Simulation summary

## Hf4Fe3Pd (space group Pmmm)
r²SCAN results
mean Bader charge (Hf): 1.33 e
mean Bader charge (Fe): -1.24 e
mean Bader charge (Pd): -1.60 e

## Sc4Rh7P6 (space group Im-3m)
r²SCAN results
volume: 14.7 Å³/atom

## C6H12Cl4N2O2Sn (space group P-1)
r2SCAN+rVV10 results
field gradient Vzz (Sn): -27.7 ×10²¹ V/m²
field gradient's asymmetry (Sn): 0.31

## BiGeTe3 (space group P-31m)
HSE results
theoretical band gap: 0.75 eV

## Ba2SrEuPd4Zn4 (space group C2/m)
MACE-MPA-0 (machine-learned potential) results
volume: 25.6 Å³/atom

## TaFeNiRu (space group Pmmm)
r²SCAN results
states at the Fermi level per eV per atom of its element (Ta 5d): 0.28
states at the Fermi level per eV per atom of its element (Fe 3d): 0.65
states at the Fermi level per eV per atom of its element (Ni 3d): 0.32
states at the Fermi level per eV per atom of its element (Ru 4d): 0.41

## InTe (indium monotelluride) (space group R3m), Sb substitutional on Te (SbTe), at (0, 0, 0.49) on Wyckoff site 3a, growth optimized to form this defect
r2SCAN+rVV10 with HSE06 band edges results
formation energy with Fermi level in mid gap: 0.29 eV

## MgAl5 (space group Amm2)
r²SCAN results
reflectance (450 nm): 92 %
reflectance (550 nm): 92 %
reflectance (633 nm): 92 %
reflectance (650 nm): 92 %

## Ti2PdAuGa4 (space group Amm2), fixed Sc2PdAuGa4 cell
r²SCAN results
density of states within about 0.2 eV of the Fermi level: 0.635 states/eV per atom

## Ba3(BO3)2 (barium orthoborate) (space group C2/m)
HSE results
theoretical least direct gap: 4.61 eV
theoretical band gap with spin-orbit coupling: 4.61 eV

## CuMg30MnO32 (space group P4/mmm)
r2SCAN+U results
volume: 9.3 Å³/atom

## RbSrRhF6 (space group F-43m)
RS-DDH results
theoretical smallest direct gap: 6.967 eV

## NaIn(PO4)F (space group C2/c)
r2SCAN shifted to the HSE06 gap results
onset of direct absorption at 1 per μm: 6.34 eV
theoretical onset above band gap: 0.96 eV
onset of direct absorption at 10 per μm: 7.04 eV
direct absorption at 589 nm: 0.00 per μm
efficiency of an ideal solar cell 0.5 μm thick by direct absorption: 0.0 %

## SrIn2SnBr6 (space group R3)
r2SCAN+rVV10 results
energy above hull: 78 meV/atom
cohesive energy: 3.16 eV/atom
density: 4.21 g/cm³
formation energy with spin-orbit coupling: -1.193 eV/atom

## WFeRhPt (space group I-4m2)
r2SCAN with spin–orbit coupling results
orbital moments (spins along a, Pt): 0.011 μB

## La2BiO2 (space group I4/mmm), [001], [100] shear strain component = +2.25%
HSE results
lowest optical phonon at the zone centre (negative if imaginary): 55.81 cm⁻¹